Computed values

orthorhombic strontium copper plutonium nitride (SrCuPu2N4) (No. 63) | r²SCAN | total spin moment 7.00 μB/formula unit
Na2Co2Al2O7 (P-31m) | r²SCAN | net magnetic moment 0.00 μB/formula unit
Bi4As2S3 (P-3m1) | r2SCAN+rVV10 | net moment 0.00 μB/formula unit
cubic Hg2Ga3 intermetallic (No. 220) | r²SCAN | magnetic moment per formula unit 0.00 μB
MnIrZn (I4mm) | r²SCAN | magnetic moment 0.00 μB/formula unit
monoclinic calcium iron zinc phosphide (Ca3Fe2Zn2P4) (No. 12) | PBE | total magnetic moment 0.00 μB/formula unit
hexagonal silver nickel oxide (Ag3Ni2O6) (No. 193) | r²SCAN | magnetic moment 1.00 μB/formula unit
hexagonal mercury molybdenum selenide (Hg2MoSe2) (No. 194) | HSEsol | magnetic moment 0.00 μB per formula unit